DFT results

DFT (r2SCAN) run on SrVF7 in P21/m finished: static permittivity = 10.7
r2SCAN+rVV10 run on Ra(OH)2·H2O in Pmc21 finished: energy of formation = -1.61 eV/atom
r2SCAN with HSE06 band edges run on YSc3O6 in P21/m, Mg on Sc's site, site 2e at 0.45 0.25 0.33 finished: unpaired electrons (charge +1) = 0.00, unpaired electrons (charge 0) = 1, unpaired electrons (charge -1) = 0.00
r2SCAN+rVV10 run on C15H14O5S in P-1 finished: mean Bader charge (C) = 0.14 e, mean Bader charge (H) = 0.07 e, mean Bader charge (O) = -1.26 e, mean Bader charge (S) = 3.17 e
r2SCAN+U+rVV10 run on KYFeCl6 in C2 finished: energy of formation = -2.07 eV/atom
r2SCAN+rVV10 run on Pb0.943Cd0.057Te in Fm-3m, random substitutional alloy finished: mean nearest neighbour distances (Pb–Te) = 3.24 Å, mean nearest neighbour distances (Cd–Te) = 3.10 Å
r2SCAN+U+rVV10 run on MnSb2F12 in P-1 finished: field gradient Vzz (Mn) = -0.47 ×10²¹ V/m², field gradient's asymmetry (Mn) = 0.17, quadrupole coupling size (Mn) = 3.77 MHz, highest NQR line (Mn) = 1.13 MHz, field gradient Vzz (Sb) = 5.67 ×10²¹ V/m², field gradient's asymmetry (Sb) = 0.24
PBEsol+DMFT at 600 K with a fixed double counting run on Y4Ni3Sn4 in R3, double counting: fixed, kelvin: 600 finished: magnetic ions' share of the states at the poorer edge of the gap by DMFT, taken as 0 if there is no gap or a wide band sets it = 0.00 %
DFT (r2SCAN) run on Ga2AlNAs2 in P-3m1, in the In2AlNAs2 lattice finished: density of states within about 0.2 eV of the Fermi level = 0.386 states/eV per atom
r2SCAN+U run on CsLiMoF6 in C2 finished: energy above hull = 25 meV/atom, density = 3.57 g/cm³
r2SCAN with HSE06 band edges run on BaTeO3 in P21/m, Sb on Te's site, in the growth that favours it most (remark: further charges may be stable) finished: formation energy with Fermi level at valence band top (charge 0) = 1.39 eV, formation energy with Fermi level at valence band top (charge -1) = 3.06 eV
DFT (r2SCAN) run on Li3RhNp2Se6 in C2/m finished: sizes of spin moments (with spin-orbit coupling, Rh) = 0.17 μB, sizes of spin moments (with spin-orbit coupling, Np) = 3.51 μB, net spin moment (with spin-orbit coupling) = 7.75 μB per formula unit
rev-vdW-DF2 run on W3In in P4/mmm (remark: doubtful) finished: mean Fermi velocity = 4.188 10⁵ m/s
r2SCAN+U run on Mg30CoHfO32 in P4/mmm finished: electrons per atom (filled shells, Co 3d) = 7.9, band centre from the valence band top (filled shells, Co 3d) = -2.54 eV, electrons per atom (filled shells, Hf 5d) = 2.4, band centre from the valence band top (filled shells, Hf 5d) = -5.86 eV, electrons per atom (filled shells, O 2p) = 5.5, band centre from the valence band top (filled shells, O 2p) = -7.10 eV
r2SCAN+rVV10 run on Bi6SeTe8 in P3m1 finished: energy of formation = -0.28 eV/atom
DFT (r2SCAN) run on Zr6ZnIn5 in Cmmm finished: density = 7.69 g/cm³, energy above competing phases = 18 meV/atom, cohesive energy = 4.37 eV/atom, states at Fermi level = 0.66 per eV per atom
r2SCAN+U run on Ni(VO)2(PO4)2·4H2O in I4/m finished: mean electron mass = 7.00 m_e
DFT (r2SCAN) run on ordered Mg1.5Zn0.5Ag3 in P21/m finished: resistivity times mean free path along worst axis = 13.6 ×10⁻¹⁶ Ω m²
hybrid DFT (HSE06) run on Ge2MnSe4 in R-3m, P = 1 GPa finished: calculated band gap = 0.00 eV
r2SCAN with spin–orbit coupling run on Mg2ScSbO6 in R3, positive charge carriers (holes) finished: Seebeck coefficient at 600 K (doping 1e+18 per cm³) = 878 μV/K, Seebeck coefficient at 600 K (doping 1e+19 per cm³) = 679 μV/K, Seebeck coefficient at 600 K (doping 1e+20 per cm³) = 481 μV/K, Seebeck coefficient at 600 K (doping 1e+21 per cm³) = 284 μV/K
DFT (r2SCAN) run on tetragonal calcium titanium oxide perovskite, gap: HSE06, wavelength: 589, thickness: 500 finished: calculated Kane energy of the transition across the least direct gap = 0.00 eV
DFT (PBEsol) run on Ru3AlCo3 in R3m, [0001] axis strained by -3.6%, remaining dimensions unchanged (remark: not the ground state) finished: mean distance to the nearest neighbour = 2.460 Å, shortest distance from Al to its first shell of neighbours = 2.545 Å, longest distance from Al to its first shell of neighbours = 2.631 Å
DFT (r2SCAN) run on Rb2Al2BiAsH2 in Pm, under uniaxial strain of -2.4% in the [010] direction finished: calculated smallest direct gap = 1.677 eV
r2SCAN+rVV10 run on neodymium pyrogermanate (Nd2Ge2O7) in Fd-3m finished: energy of formation = -2.77 eV/atom